DFT results

crystal	space group	theory	remark	result
Cs2Na2OAt2	I4/mmm	SG4	-	volume of the unit cell 515.2 Å³; number of atoms in the cell 14
marcasite-type RuSb2	Pnnm	PBE	-	volume of the unit cell (Z = 2) 130.8 Å³
NpAs	R$\bar{3}$m, rhombohedral	r2SCAN	-	volume of the unit cell (hexagonal axes, Z = 3) 158.3 Å³
LaPd$_2$Si	R$\bar{3}$m, rhombohedral	r2SCAN	-	volume of the unit cell (hexagonal axes, 12 atoms) 241.8 Å³
MoCu$_2$Ni	P4/mmm, tetragonal	MACE-MPA-0 (machine-learned potential)	doubtful: it relaxed to a cell whose proportions differ from the given one's by over 8%	volume of the unit cell (4 atoms) 51.76 Å³
FeCo$_7$	R$\bar{3}$m, rhombohedral	r2SCAN	-	volume of the unit cell (hexagonal axes) 265.4 Å³; number of formula units Z 3
CsCl-type BaTe	-	HSE06	-	volume of the unit cell (2 atoms) 75.36 Å³
AlB2-type HoB$_2$	-	vdW-DF-cx	-	volume of the unit cell (3 atoms) 35.28 Å³
HfTiO$_4$	I4$_1$/amd, tetragonal	BLYP	-	volume of the unit cell 305.2 Å³; number of atoms in the cell 24
Ba2TiSnO6	Fm-3m	vdW-DF3-opt1	-	volume of the unit cell (Z = 4) 535.6 Å³; volume per atom 13.39 Å³
SiC	P3m1, trigonal	PBEsol	-	volume of the unit cell (Z = 3) 62.58 Å³
MnCuZnAl	F-43m	r2SCAN	-	volume of the unit cell 216.8 Å³; number of atoms in the cell 16; volume per atom 13.55 Å³
PbFCl-type LaSeF	P4/nmm, tetragonal	r2SCAN	-	volume of the unit cell 123.9 Å³; number of atoms in the cell 6
Sc$_6$Ru$_7$Ga$_{16}$	Fm$\bar{3}$m, cubic	r²SCAN+rVV10	-	volume of the unit cell 1855 Å³; number of atoms in the cell 116
PtPd$_3$As	C2/m, monoclinic	PBEsol	-	volume of the unit cell 313.5 Å³; number of formula units Z 4
La$_3$O$_4$	P$\bar{3}$m1, trigonal	r2SCAN	-	volume of the unit cell (Z = 1) 135.9 Å³
Pd$_7$Sn	Fm$\bar{3}$m, cubic	r²SCAN+SOC	-	volume of the unit cell 494.6 Å³; number of atoms in the cell 32
B2 CoGa	Pm$\bar{3}$m, cubic	PET-OMAD-S (machine-learned potential)	-	volume of the unit cell (2 atoms) 22.91 Å³; volume per atom 11.46 Å³
SrHfSe$_3$	I4/mcm, tetragonal	MS0	-	volume of the unit cell (Z = 4) 537.0 Å³
MnRu$_2$Al$_3$	P4/mmm, tetragonal	SevenNet-l3i5 (machine-learned potential)	-	volume of the unit cell 83.07 Å³; number of formula units Z 1; volume per atom 13.85 Å³
BaMg2MnH8	P42/mmc	r2SCAN	-	volume of the unit cell 255.8 Å³; number of formula units Z 2
W$_3$Cu	Pm$\bar{3}$n, cubic	EAM (force field)	-	volume of the unit cell 125.8 Å³; number of atoms in the cell 8; volume per atom 15.72 Å³
In2Se	P-3m1	r²SCAN+rVV10	-	volume of the unit cell 79.98 Å³; number of formula units Z 1; volume per atom 26.66 Å³
TiW$_4$	Fmmm, orthorhombic	PBEsol	-	volume of the unit cell (Z = 4) 314.0 Å³
HfNb2VC4	P4/mmm	r²SCAN+SOC	-	volume of the unit cell (8 atoms) 88.28 Å³; volume per atom 11.04 Å³
HfMo$_2$O$_8$	C2/m, monoclinic	vdW-DF3-opt2	-	volume of the unit cell 323.8 Å³; number of formula units Z 2
Mg$_3$BiSb	P3m1, trigonal	HSE06	-	volume of the unit cell (5 atoms) 134.7 Å³
YAgGa$_3$	I4mm, tetragonal	r2SCAN	-	volume of the unit cell 191.9 Å³; number of atoms in the cell 10
Ni$_2$GeSi	Pmn2$_1$, orthorhombic	PET-OMAD-S (machine-learned potential)	-	volume of the unit cell 99.60 Å³; number of formula units Z 2; volume per atom 12.45 Å³
In$_3$N$_2$As	P3m1, trigonal	PET-MAD-S 1.6 (machine-learned potential)	-	volume of the unit cell (Z = 1) 115.3 Å³
Ca$_2$Y$_4$AlGaO$_2$	I4/mmm, tetragonal	SevenNet-0 (machine-learned potential)	-	volume of the unit cell 423.0 Å³; number of formula units Z 2; volume per atom 21.15 Å³
BaSrSeTe	R3m, rhombohedral	PET-MAD-S 1.6 (machine-learned potential)	-	volume of the unit cell (hexagonal axes) 442.0 Å³; number of formula units Z 3